Simulation summary

monoclinic CoSbTe (space group No. 14) | r2SCAN | unit cell volume (Z = 4): 251.0 Å³
Rb2CdF6 (space group Fm-3m) | AM05 | unit cell volume: 681.7 Å³ | number of atoms in the cell: 36
rhombohedral Sc-Rh-Zn-Sn compound Sc2Rh4ZnSn (space group No. 166) | PET-OMat-S (machine-learned potential) | unit cell volume (hexagonal axes): 383.0 Å³ | number of atoms in the cell: 24 | volume per atom: 15.96 Å³
rhombohedral TaBTe (space group No. 166) | LDA | unit cell volume (hexagonal axes): 290.9 Å³ | number of formula units Z: 6
orthorhombic hafnium indium carbide (Hf3InC) (space group No. 63) | r2SCAN | unit cell volume: 365.1 Å³ | number of formula units Z: 4
monoclinic MoTeCl2O2F4 (space group No. 8) | r2SCAN+rVV10 | unit cell volume: 355.8 Å³ | number of atoms in the cell: 20
rhombohedral Au-In-Sn compound Au4InSn (space group No. 146) | PBEsol | unit cell volume (hexagonal axes): 350.3 Å³ | number of atoms in the cell: 18
TaGa3 (space group P6/mmm) | r2SCAN | unit cell volume: 63.56 Å³ | number of formula units Z: 1
orthorhombic gallium tantalum oxide (GaTaO4) (space group No. 30) | MACE-MPA-0+D3(BJ) (machine-learned potential) | unit cell volume (Z = 2): 129.9 Å³
CuMgAs2O7 (space group P21/c) | r2SCAN | unit cell volume: 527.1 Å³ | number of formula units Z: 4
triclinic palladium sulfide (Pd5S) (space group No. 2) | HSE06 | unit cell volume (Z = 1): 88.89 Å³
orthorhombic Ti-V-Rh compound TiV2Rh5 (space group No. 55) | r2SCAN | unit cell volume: 222.9 Å³ | number of atoms in the cell: 16
hexagonal scandium palladium silicide (ScPdSi) (space group No. 189) | r2SCAN | unit cell volume: 147.2 Å³ | number of formula units Z: 3 | volume per atom: 16.35 Å³
orthorhombic Pt-Ag-Zn compound Pt2AgZn (space group No. 47) | r2SCAN | unit cell volume: 60.90 Å³ | number of formula units Z: 1 | volume per atom: 15.22 Å³
monoclinic calcium platinum hydride (CaPtH3) (space group No. 15) | r2SCAN | unit cell volume: 453.2 Å³ | number of formula units Z: 8
tetragonal scandium zirconium vanadium nitride (ScZr2V3N3) (space group No. 123) | r2SCAN | unit cell volume (Z = 1): 114.8 Å³ | volume per atom: 12.76 Å³